DFT results

Calculations on Hf₈C₄ON₃ in R-3m with r2SCAN yield a main component Vzz of the EFG tensor at O of -0.70 ×10²¹ V/m², a η of the EFG at O of 0.00, an unsigned quadrupole coupling constant (QCC) of O of 0.431 MHz, a highest NQR transition frequency for O of 0.129 MHz, a main component Vzz of the EFG tensor at N of -0.62 ×10²¹ V/m² and a η of the EFG at N of 0.68. With r2SCAN, we obtain for Sc3PtAg2 in Cmmm a DOS(EF) of 0.66 per eV per atom. Calculations on Ba₃Bi₂O₆ in I4/mmm with HSE06 + spin-orbit coupling yield a Seebeck coefficient Sa of the undoped material at 600 K of 384 μV/K and a Seebeck coefficient Sa of the undoped material at 900 K of 273 μV/K. With r2SCAN, we obtain for the (101) surface of VCoSi in Pnma (ending in VSi over V) a surface energy per unit area of 2.67 J/m². Calculations on pyrite-type NiAs₂ with HSE06 + spin-orbit coupling yield an undoped electrical conductivity over relaxation time at 300 K of 120 ×10¹⁸ per Ω m s, an undoped electrical conductivity over relaxation time at 600 K of 130 ×10¹⁸ per Ω m s and an undoped electrical conductivity over relaxation time at 900 K of 140 ×10¹⁸ per Ω m s. Calculations on Cs₃Mn₃V₄O₁₆ in P-1 with r²SCAN+DMFT at 600 K yield a percentage of magnetic-ion-derived states at the poorer edge of the DMFT gap Eg, reported as 0 if Eg is zero or set by a wide band of 18 %. Calculations on Ni₅SbP in P4/mmm with r2SCAN yield an enthalpy of formation of -0.32 eV/atom. Calculations on CdZnGeSe4 in I-4 with PBEsol yield a hole conductivity effective mass (directional harmonic mean) of 0.238 m_0. With r2SCAN, we obtain for LaRuSn₂ in Cmcm (remark: metallic, and in good metals electrons carry most of the heat) a bulk modulus divided by modulus of rigidity of 2.46, a longitudinal speed of sound of 4.10 km s⁻¹, a transverse wave speed cT of 2.11 km s⁻¹, an average acoustic velocity of 2.36 km s⁻¹, a ΘD of 245 K and a minimum lattice thermal conductivity κ_min of 0.56 W/mK. With r²SCAN + spin-orbit coupling, we obtain for Ca₃Ge₂As₄ in P2₁/c (remark: The undoped crystal's own electrons and holes change the coefficient by 10 μV/K or more up to 10¹⁸ per cm³ at 900 K, and the second set's often at heavier doping and lower temperature too. Those values hang on the gap, and on giving electrons and holes the same relaxation time. r2SCAN usually makes a gap too narrow. In the DFT code and without spin-orbit coupling, HSE06 gives these bands a gap of 1.22 eV) an undoped electrical conductivity over relaxation time at 600 K of 0.00094 ×10¹⁸ per Ω m s and an undoped electrical conductivity over relaxation time at 900 K of 0.030 ×10¹⁸ per Ω m s. Calculations on BiPdSbO₆ in P-31c with r2SCAN yield an incompressibility of 151 GPa. With PBEsol, we obtain for In₂Ga₃P₃Te₂Se in Pmm2 a polycrystalline transverse sound velocity of 2.367 km s⁻¹ and a Debye temperature from elastic constants of 267.2 K. With PBEsol, we obtain for ordered KBaAs₀.₅P₀.₅ in P-4m2 a lowest optical phonon frequency at Γ (imaginary shown as negative) of 57.77 cm-1. With r2SCAN, we obtain for La₃Rh₆Ge₅ in Pmmn an average Bader charge of La of 1.56 e, an average Bader charge of Rh of -0.69 e and an average Bader charge of Ge of -0.11 e. Calculations on a sulfur-for-arsenic substitution in ZnAs₂ in P4₃2₁2 (site 8b at 0.0 0.98 0.87) with r²SCAN with HSE06 band edges yield a luminescence band width at 300 K for capture of a hole by the defect with charge 0 of 0.38 eV. With HSE06, we obtain for Cl on Se's site next to P on Se's site in 2H-WSe2 in P63/mmc a pairing energy for (Cl_Se–P_Se) (q = 0) formed from Cl_Se (q = +1) + P_Se (q = -1) (energy released on pairing) of 0.50 eV.